DFT results

According to GGA-PBEsol, Sr2Rh3Mg (R-3m) has a cell volume (hexagonal axes, 18 atoms) of 351.5 Å³.

According to r2SCAN meta-GGA, CsGeF$_{5}$ (Imma, #74) has a cell volume of 511.0 Å³ and a number of formula units Z of 4.